Simulation summary

TlSmTe2 [R-3m] by r²SCAN+rVV10 -> me* 0.57 m_0
BaSrHf2O6 [Pm] by r²SCAN -> me* 0.55 m_0
octafluoronaphthalene (C10F8) by r²SCAN+D3(BJ) -> me* 6.96 m_0
PbZnVO4(OH) [Pnma] by r²SCAN -> me* 5.40 m_0